Within r²SCAN, CeTaO4 in P21/c is found to have a volume of the conventional unit cell (Z = 8) of 623.0 Å³ and a volume per atom of 12.98 Å³.